DFT results

Compound & Functional & Remark & Result \\
\hline
Fd-3m Mg2GeO4(110) on R-3m NaLuS2(10-14) & r2SCAN+rVV10 with HSE06 band edges & - & valence band offset Ev(Mg2GeO4) − Ev(NaLuS2) -2.62 eV; conduction band offset Ec(Mg2GeO4) − Ec(NaLuS2) -0.623 eV \\
Rb2PbCl6(111) with a KPrO2(0001) overlayer & r2SCAN+rVV10 with HSE06 band edges & 4f levels left out & valence band offset Ev(KPrO2) − Ev(Rb2PbCl6) 1.40 eV; conduction band offset Ec(KPrO2) − Ec(Rb2PbCl6) 4.15 eV \\
CuGaTe2(110) with an InAs(110) overlayer & r2SCAN+rVV10 with dielectric-dependent hybrid r2SCAN band edges & - & valence band offset Ev(InAs) − Ev(CuGaTe2) -0.28 eV \\
Ba4As2O(001) with a rhombohedral InSe(0001) overlayer & r2SCAN+rVV10 with HSE06 band edges & - & valence band offset Ev(InSe) − Ev(Ba4As2O) -0.79 eV; conduction band offset Ec(InSe) − Ec(Ba4As2O) -0.80 eV \\
P43212 ZnP2(001) on R-3m BaNiF6(10-10) & r2SCAN+rVV10 with HSE06 band edges & - & valence band offset Ev(ZnP2) − Ev(BaNiF6) 2.88 eV; conduction band offset Ec(ZnP2) − Ec(BaNiF6) 1.02 eV \\
Ba5Sb4(100) with a ZnF2(100) overlayer, lattice match 2 & r2SCAN+rVV10 with HSE06 band edges & - & valence band offset Ev(ZnF2) − Ev(Ba5Sb4) -4.98 eV; conduction band offset Ec(ZnF2) − Ec(Ba5Sb4) 0.457 eV \\
Ge(111) with a PbI2(0001) [4H polytype] overlayer & r2SCAN+rVV10 with HSE06 band edges & - & valence band offset Ev(PbI2) − Ev(Ge) -2.14 eV; conduction band offset Ec(PbI2) − Ec(Ge) -0.614 eV \\
MgSiAs2(110) with a CuAlSe2(110) overlayer & r2SCAN+rVV10 & this method missed its lab check & valence band offset Ev(CuAlSe2) − Ev(MgSiAs2) 0.24 eV; conduction band offset Ec(CuAlSe2) − Ec(MgSiAs2) 0.31 eV \\
HfGeO4(001) with a ScAlN2(010) [wurtzite (10-10)] overlayer & r2SCAN+rVV10 with HSE06 band edges & - & valence band offset Ev(ScAlN2) − Ev(HfGeO4) 3.10 eV; conduction band offset Ec(ScAlN2) − Ec(HfGeO4) 1.06 eV \\
rhombohedral GeTe(11-20) with a MgS(100) overlayer, lattice match 2 & r2SCAN+rVV10 with HSE06 band edges & - & valence band offset Ev(MgS) − Ev(GeTe) -1.30 eV; conduction band offset Ec(MgS) − Ec(GeTe) 1.83 eV \\
Ag2ZnSnS4(110) with a Sr3As4(110) overlayer, lattice match 2 & r2SCAN+rVV10 with HSE06 band edges & - & valence band offset Ev(Sr3As4) − Ev(Ag2ZnSnS4) 0.433 eV; conduction band offset Ec(Sr3As4) − Ec(Ag2ZnSnS4) 0.239 eV \\
tetragonal BaTiO3(100) with a SrO2(001) overlayer & r2SCAN+rVV10 with HSE06 band edges & - & valence band offset Ev(SrO2) − Ev(BaTiO3) 0.708 eV; conduction band offset Ec(SrO2) − Ec(BaTiO3) 2.13 eV \\
F-43m CdSe(110) on C2/m Al2O3(100) & r2SCAN+rVV10 with HSE06 band edges & - & valence band offset Ev(CdSe) − Ev(Al2O3) 1.75 eV; conduction band offset Ec(CdSe) − Ec(Al2O3) -3.50 eV \\
cubic ZnS(110) with a CuGaSe2(110) overlayer & HSE06 hybrid DFT & - & valence band offset Ev(CuGaSe2) − Ev(ZnS) 1.33 eV \\
MgF2(101) with an InGaO3(0001) overlayer & r2SCAN+rVV10 with HSE06 band edges & - & valence band offset Ev(InGaO3) − Ev(MgF2) 2.46 eV; conduction band offset Ec(InGaO3) − Ec(MgF2) -3.87 eV \\
AgGaTe2(103) with an AgScO2(0001) overlayer & r2SCAN+rVV10 with HSE06 band edges & - & valence band offset Ev(AgScO2) − Ev(AgGaTe2) -1.20 eV; conduction band offset Ec(AgScO2) − Ec(AgGaTe2) 1.26 eV \\